Q: What does PBEsol give for Hf3Ru2Co [No. 123]?
A: The unit cell volume (Z = 1) is 96.25 Å³.